First-principles data

[HSE06] Sc3PS3 (Pm-3m, cubic): calculated E_gap = 0.48 eV
[r2SCAN] antifluorite sodium selenide: calculated E_gap = 2.65 eV